Formula, Space group, System, Method, Volume occupied by a single inserted N atom [Å3], M_tot(host cell + one N atom) − M_tot(host cell) [μ_B]
Zr3SiO8, I-42m, interstitial N, r2SCAN, 10.6, 1